Simulation summary

the Ca-Pd-Cu compound Ca$_2$PdCu$_2$ in Immm was studied in DFT (r2SCAN), where its DOS at the Fermi level equals 0.43 per eV per atom. Within DFT (r2SCAN), the Ba-Mg-Au-Ga compound Ba$_2$MgAu$_3$Ga$_4$ in P$\bar{4}$m2 is found to have a DOS at the Fermi level of 0.57 per eV per atom. Within DFT (r2SCAN), the Hf-Pd-Au compound HfPdAu$_4$ in C2/m is found to have a DOS at the Fermi level of 0.30 per eV per atom. Within DFT (r2SCAN), sodium hafnium zirconium sulfide (Na$_2$Hf$_2$ZrS$_6$) in C2/m is found to have a DOS at the Fermi level of 0.34 per eV per atom. Sc4MgPdZn2 in R-3m was studied in DFT (r2SCAN), where its DOS at the Fermi level equals 0.64 per eV per atom. Within DFT (r2SCAN), Hf3Rh2CuGaAl2 in Amm2 is found to have a DOS at the Fermi level of 0.24 per eV per atom. Within DFT (r2SCAN), Y3Pd3Cu2 in Cmcm is found to have a DOS at the Fermi level of 0.52 per eV per atom. ScMg2Rh3 in P-3m1 was studied in DFT (r2SCAN), where its DOS at the Fermi level equals 0.40 per eV per atom. lanthanum palladium zinc silicide (LaPdZnSi$_2$) in I$\bar{4}$m2 was studied in DFT (r2SCAN), where its DOS at the Fermi level equals 0.24 per eV per atom. Sc$_4$P$_3$Te in P6$_3$/mmc was studied in DFT (r2SCAN), where its DOS at the Fermi level equals 0.20 per eV per atom. rubidium americium sulfide (RbAmS$_4$) in P4/nbm was studied in r2SCAN+rVV10, where its DOS at the Fermi level equals 0.46 per eV per atom. the Ti-Ni-Ga compound TiNi$_2$Ga$_2$ in Pmmn was studied in DFT (r2SCAN), where its DOS at the Fermi level equals 0.41 per eV per atom. CrNi9Si2 in P4/mmm was studied in DFT (r2SCAN), where its DOS at the Fermi level equals 0.62 per eV per atom. Ti$_2$Mn$_2$Ir$_2$GaGe in P$\bar{4}$m2 was studied in DFT (r2SCAN), where its DOS at the Fermi level equals 0.68 per eV per atom. Pd6GaTe in P4/mmm was studied in DFT (r2SCAN), where its DOS at the Fermi level equals 0.48 per eV per atom. the Yb-Ni-Ga compound YbNiGa in Pnma was studied in DFT (r2SCAN), where its DOS at the Fermi level equals 1.08 per eV per atom. LaCuSi in I41md was studied in DFT (r2SCAN), where its DOS at the Fermi level equals 0.67 per eV per atom. Within r2SCAN+rVV10, indium tin selenide (InSnSe$_3$) in P$\bar{1}$ is found to have a DOS at the Fermi level of 0.24 per eV per atom. Within DFT (r2SCAN), the Mg-Cu-In compound Mg$_4$CuIn in C2/c is found to have a DOS at the Fermi level of 0.33 per eV per atom. Within DFT (r2SCAN), the Mg-Hf-Rh compound MgHf$_5$Rh$_6$ in Immm is found to have a DOS at the Fermi level of 0.59 per eV per atom. the Fe-Ir compound FeIr$_5$ in P$\bar{6}$2m was studied in DFT (r2SCAN), where its DOS at the Fermi level equals 1.03 per eV per atom. the Ho-Co-Cd compound Ho$_4$CoCd in F$\bar{4}$3m was studied in DFT (r2SCAN), where its DOS at the Fermi level equals 0.77 per eV per atom. Within DFT (r2SCAN), ScVRu2 in P4/mmm is found to have a DOS at the Fermi level of 0.42 per eV per atom. the Ca-Rh-Cu compound Ca$_2$RhCu$_3$ in R$\bar{3}$m was studied in DFT (r2SCAN), where its DOS at the Fermi level equals 0.32 per eV per atom. the Zr-Zn-Al compound ZrZnAl in P$\bar{6}$m2 was studied in DFT (r2SCAN), where its DOS at the Fermi level equals 0.35 per eV per atom. Within DFT (r2SCAN), Hf$_4$In$_2$CP in P$\bar{3}$m1 is found to have a DOS at the Fermi level of 0.38 per eV per atom. lanthanum chromium nitride (La$_3$Cr$_2$N$_6$) in I4/mmm was studied in DFT (r2SCAN), where its DOS at the Fermi level equals 0.37 per eV per atom. yttrium zirconium gallium carbide (Y$_2$Zr$_4$Ga$_3$C$_3$) in C2/c was studied in DFT (r2SCAN), where its DOS at the Fermi level equals 0.32 per eV per atom. the La-Mg-In compound La$_3$Mg$_7$In$_2$ in R$\bar{3}$m was studied in DFT (r2SCAN), where its DOS at the Fermi level equals 0.83 per eV per atom. Within DFT (r2SCAN), strontium copper antimonide (SrCu$_2$Sb$_2$) in I4/mmm is found to have a DOS at the Fermi level of 0.35 per eV per atom. scandium palladium silicide (Sc$_2$Pd$_2$Si$_3$) in Cmcm was studied in DFT (r2SCAN), where its DOS at the Fermi level equals 0.48 per eV per atom. Within r2SCAN+rVV10, Sr6Bi2NSe in P21/c is found to have a DOS at the Fermi level of 0.48 per eV per atom.